DFT results

| crystal | symmetry | method | cutoff MFP giving half of the total lattice thermal conductivity at 300 K by the BTE with the HSE06 hybrid functional [nm] | relative weight of the four-phonon channel in the scattering of phonons that carry heat, from HSE06-based Boltzmann transport at 300 K [%] |
|---|---|---|---|---|
| SrCuF4 | I4/mcm | HSE06 | 27.6 | 13.0 |